Computed values

crystal, theory, remark, Kubo-Greenwood resistivity at 300 K [μΩ cm]
amorphous W59Cu29Al12, r²SCAN, a learned potential made the glass; some cells are partly ordered, 165
tungsten-boron glass (76 at.% W and 24 at.% B), r²SCAN, a learned potential made the glass, 160